formula; space group; system; theory; conduction-band conductivity mass m*σ based on HSE06 band energies [m_0]; hole conductivity effective mass (HSE06 bands) [m_0]
BSb; F-43m; carriers: both; a thermal average over PBEsol's bands (fitted to HSE06's, with spin-orbit coupling); 0.331; 0.316